- BiSnRb3H2 in R3m: hybrid DFT (HSE06) theoretical band gap 0.97 eV